Calculated properties

## WMn3Pt12 (P4/mmm)
r²SCAN results
energy above hull: 7 meV/atom
cohesive energy: 5.82 eV/atom
states at Fermi level: 0.69 per eV per atom
unenhanced Sommerfeld coefficient: 25.9 mJ/(mol K²)
density: 18.52 g/cm³
formation energy with spin-orbit coupling: -0.433 eV/atom